## W4TaN6 (space group P63/mcm, #193)
r2SCAN results
mass density: 14.13 g cm⁻³
energy relative to competing phases: 79 meV per atom
cohesive energy: 6.84 eV/atom
total density of states (TDOS) at EF: 0.16 per eV per atom